Computed values

AgLiCdSiSeS$_3$ [P1, No. 1] was studied in PBEsol, where its unit-cell volume equals 173.3 Å³ and its number of atoms in the cell equals 8.
Within PBE, Fe2CoNi [P2/m] is found to have a volume of the conventional unit cell (4 atoms) of 45.30 Å³.
LaP$_2$O$_2$N$_3$ [P2$_1$/c, No. 14] was studied in r2SCAN, where its cell volume (32 atoms) equals 401.3 Å³.
Ir$_3$Co$_7$ [P3m1, No. 156] was studied in PBEsol, where its unit-cell volume (Z = 1) equals 117.9 Å³.
In$_3$GaP$_4$ [P$\bar{4}$3m, No. 215] was studied in PET-OMAD-S (machine-learned potential), where its cell volume V (8 atoms) equals 192.2 Å³ and its volume per atom equals 24.02 Å³.
TaNb$_2$Te$_6$H$_3$ [Cm, No. 8] was studied in HSE06+D3(BJ), where its volume of the conventional unit cell equals 446.1 Å³, its number of formula units Z equals 2 and its volume per atom equals 18.59 Å³.
Within PBE, AlSb [F-43m] is found to have a unit cell volume (8 atoms) of 241.2 Å³.
Al$_3$NAs$_2$ [P$\bar{3}$m1, No. 164] was studied in rVV10, where its unit cell volume (6 atoms) equals 92.78 Å³.
SnGe2 [P42/ncm] was studied in r2SCAN, where its unit cell volume equals 327.5 Å³ and its number of formula units Z equals 4.
W$_2$Ta$_3$ [Fmmm, No. 69] was studied in EAM (force field), where its unit cell volume (20 atoms) equals 340.8 Å³.
Within PBE, Y$_3$AlO$_6$ [Cmc2$_1$, No. 36] is found to have a unit cell volume of 531.6 Å³ and a number of formula units Z of 4.
zinc oxide (ZnO) [P3m1, No. 156] was studied in PBEsol, where its unit cell volume equals 117.7 Å³ and its number of atoms in the cell equals 10.
Sc$_3$Au$_2$In [P4/mmm, No. 123] was studied in r2SCAN, where its unit-cell volume (Z = 1) equals 122.4 Å³.
Within LDA, InGaSSe [C2/m, No. 12] (remark: doubtful: it relaxed to a cell whose proportions differ from the given one's by over 8%) is found to have a unit cell volume of 359.9 Å³, a number of atoms in the cell of 16 and a volume per atom of 22.49 Å³.
Ga$_4$ScAlN$_6$ [Cm, No. 8] was studied in PET-MAD-S 1.6 (machine-learned potential), where its unit cell volume equals 280.7 Å³ and its number of atoms in the cell equals 24.
PdSn$_4$ [Ccce, No. 68] was studied in PET-MAD-S 1.6 (machine-learned potential), where its cell volume V equals 484.1 Å³ and its number of formula units Z equals 4.